NaLiCO3 in No. 174 / DFT (r2SCAN) / conventional cell volume 192.6 Å³ / number of atoms in the cell 18 / volume per atom 10.70 Å³